Q: What does r2SCAN+rVV10 shifted to the HSE06 gap give for PaAuTlTe₃ (space group P2₁/m)?
A: The refractive index n at 5° from [100] (λ = 589 nm) is 3.61, the refractive index for 589 nm light polarised at an angle of 6° to the b-axis is 3.90 and the 589 nm index of refraction with vibration direction nearly normal to (001) is 4.23.

Task: estimate the r2SCAN shifted to the HSE06 gap + SOC result for β-Pb3(PO4)2 (space group R-3m).
Answer: refractive index at 589 nm (E ⊥ c) 2.16 and refractive index for 589 nm light polarised parallel to the c-axis 2.13
As measured, Pb3(PO4)2 (C2/c) has a refractive index of 1.9364 (single crystal, at 589 nm, along c). As measured, Pb3(PO4)2 (hexagonal) has a refractive index of 1.97 (at 589 nm, in the basal plane).

Task: estimate the r2SCAN shifted to the HSE06 gap + SOC result for Ga₂BeTe₄ (space group I4̄).
Answer: refractive index at 589 nm (E ⊥ c) 3.51 and refractive index for 589 nm light polarised parallel to the c-axis 3.43

Q: What does r2SCAN shifted to the HSE06 gap give for VYNaO₄F (space group C2/m)?
A: The n (E ∥ b, λ = 589 nm) is 1.89, the refractive index n at 40° from [100] (λ = 589 nm) is 1.91 and the index of refraction at 589 nm for light polarized 23° from the c-axis is 1.94.

Q: What does r2SCAN+rVV10 shifted to the HSE06 gap give for Cs5PmO4 (space group Pmmn)?
A: The refractive index na at 589 nm is 1.90, the n (E ∥ b, λ = 589 nm) is 1.86 and the refractive index for 589 nm light polarised parallel to the c-axis is 1.87.

Q: What does r2SCAN shifted to the HSE06 gap give for FeLi₄N₂ (space group P1̄)?
A: The index of refraction at 589 nm for light polarized 9° from the c-axis is 2.42, the refractive index for 589 nm light polarised at an angle of 10° to the b-axis is 2.75 and the index of refraction at 589 nm approximately perpendicular to the bc-plane is 3.69.

Task: estimate the r2SCAN shifted to the HSE06 gap result for Rb2Ge4O7 (space group P-3m1).
Answer: refractive index at 589 nm (E ⊥ c) 1.85 and refractive index for 589 nm light polarised parallel to the c-axis 1.79

Q: What does r2SCAN+rVV10 shifted to the HSE06 gap give for C₁₅H₁₉NO₅ (space group P1̄)?
A: The index of refraction at 589 nm approximately perpendicular to the bc-plane is 1.55, the index of refraction at 589 nm for light polarized 44° from the c-axis is 1.79 and the refractive index for 589 nm light polarised at an angle of 44° to the b-axis is 1.85.

Q: What does r2SCAN shifted to the HSE06 gap + SOC give for Ba3ScBi3 (space group Cmce)?
A: The refractive index na at 589 nm is 3.36, the n (E ∥ b, λ = 589 nm) is 3.71 and the refractive index for 589 nm light polarised parallel to the c-axis is 3.65.

Task: estimate the r2SCAN shifted to the HSE06 gap result for V₂GaLaO₈ (space group P3̄m1).
Answer: refractive index at 589 nm (E ⊥ c) 2.02 and refractive index for 589 nm light polarised parallel to the c-axis 2.05

Task: estimate the r2SCAN+rVV10 shifted to the HSE06 gap result for UCa₂Rb₃Te₆ (space group C2/m).
Answer: n (E ∥ b, λ = 589 nm) 2.32, index of refraction at 589 nm for light polarized 41° from the c-axis 2.42 and refractive index n at 23° from [100] (λ = 589 nm) 2.64

Task: estimate the r2SCAN+U shifted to the HSE06 gap result for Co₃Se₄O₁₀Cl₂ (space group C2/m).
Answer: index of refraction at 589 nm for light polarized 28° from the c-axis 1.84, n (E ∥ b, λ = 589 nm) 2.01 and refractive index n at 45° from [100] (λ = 589 nm) 2.05

Task: estimate the r2SCAN shifted to the HSE06 gap result for BaTe₃O₈ (space group C2/c).
Answer: refractive index n at 28° from [100] (λ = 589 nm) 1.98, n (E ∥ b, λ = 589 nm) 2.00 and index of refraction at 589 nm for light polarized 53° from the c-axis 2.12

Task: estimate the r2SCAN shifted to the HSE06 gap result for weberite-type NbNd₃O₇ (space group Pnma).
Answer: refractive index na at 589 nm 2.09, n (E ∥ b, λ = 589 nm) 2.15 and refractive index for 589 nm light polarised parallel to the c-axis 2.11

Task: estimate the r2SCAN shifted to the HSE06 gap result for VYO₄ (space group P4/nbm).
Answer: refractive index at 589 nm (E ⊥ c) 2.21 and refractive index for 589 nm light polarised parallel to the c-axis 2.38
Experimentally, VYO4 (tetragonal, I41/amd) has a refractive index of 1.958 (single crystal, at 1060 nm, in the basal plane) and a refractive index of 2.168 (single crystal, at 1060 nm, along c).

Task: estimate the r2SCAN+rVV10 shifted to the HSE06 gap result for Ba₂Sb₂S₅ (space group Ima2).
Answer: refractive index na at 589 nm 3.41, n (E ∥ b, λ = 589 nm) 3.18 and refractive index for 589 nm light polarised parallel to the c-axis 3.24